Simulation summary

Compound & Symmetry & Functional & Result \\
\hline
AuInTe4 & C2/m & MS-B86bl & volume of the conventional unit cell (Z = 2) 341.0 Å³; volume per atom 28.42 Å³ \\
Ga$_{2}$Al$_{3}$As$_{5}$ & Imm2 & GGA-PBE & cell volume V 472.6 Å³; number of atoms in the cell 20; volume per atom 23.63 Å³ \\